At the MACE-MPA-0+D3(BJ) (machine-learned potential) level, ScYAlN3 [P3m1] shows a unit cell volume of 67.50 Å³ and a number of formula units Z of 1. According to DFT-PBEsol, BaRh2Ge2 [I4/mmm, #139] has a cell volume (Z = 2) of 204.2 Å³ and a volume per atom of 20.42 Å³.